First-principles data

Formula  Space group  System  Theory  Result
Mn3Co8Si5  Pm-3m  -  DFT-r2SCAN  mean Bader basin volume (Mn) 9.5 Å³; mean Bader basin volume (Co) 11.2 Å³; mean Bader basin volume (Si) 11.0 Å³
AgMg₂GaS₄(001)  I4̄2m, tetragonal  top layer half a layer of Mg, then 2 S  DFT-r2SCAN  filled surface states above valence top 0.61 eV; tensile surface stress averaged over directions -1.0 N/m
CaIn₂PbBr₆  R3, rhombohedral  -3% strain applied along the [0001] axis  DFT-r2SCAN  energy relative to the unstrained cell 0.955 meV/atom; uniaxial stress, positive in tension -0.278 GPa
LiCeI₃  P2₁/m, monoclinic  -  r2SCAN+U  electron density of states mass 2.8 m_e; effective density of conduction states at 300 K 1.2e+20 per cm³; distance to the next conduction band of its spin 0.06 eV; distance to the conduction bottom of the other spin 0.09 eV; hole mass 3.0 m_e; hole density of states mass 1.7 m_e